Rb2HgSnS4 (C2, no. 5) by r²SCAN+rVV10 => volume of the conventional unit cell 463.7 Å³, number of formula units Z 2
RhSb2 (P2_1/c, no. 14) by r²SCAN => cell volume (Z = 4) 266.0 Å³
ZnSiN2 (R3m) by PET-MAD-S 1.6 (machine-learned potential) => unit cell volume (hexagonal axes) 125.3 Å³, number of atoms in the cell 12
La6Ir2Cu (P-31m, no. 162) by PBEsol => volume of the unit cell 293.0 Å³, number of atoms in the cell 9, volume per atom 32.56 Å³